Simulation summary

BZO [R-3, rhombohedral]; PET-OMat-S (machine-learned potential); conventional cell volume (hexagonal axes) 504.5 Å³; number of formula units Z 6; volume per atom 16.82 Å³
ordered Si0.25Ge0.75 [R3m, rhombohedral]; hybrid DFT (HSE06); cell volume V (hexagonal axes, 24 atoms) 531.8 Å³
Ba2GaFeO4F2 [I4/mmm]; DFT (PBE); conventional cell volume 273.8 Å³; number of formula units Z 2; volume per atom 13.69 Å³
LaPtPO [P4/nmm, tetragonal]; DFT (PBEsol); volume of the unit cell 140.0 Å³; number of atoms in the cell 8
MnNb2Se6 [C2/m]; rVV10 (remark: not the ground state); volume of the conventional unit cell 410.3 Å³; number of atoms in the cell 18
La3Mn3Al2C2 [P-4m2]; MACE-MPA-0 (machine-learned potential) (remark: doubtful: it relaxed to a cell whose proportions differ from the given one's by over 8%); unit cell volume 193.7 Å³; number of formula units Z 1; volume per atom 19.37 Å³
NaSb [P2_1/c, monoclinic]; DFT (r2SCAN); conventional cell volume 477.2 Å³; number of formula units Z 8; volume per atom 29.83 Å³
ScCu4In [F-43m]; DFT (r2SCAN); unit cell volume (24 atoms) 345.1 Å³; volume per atom 14.38 Å³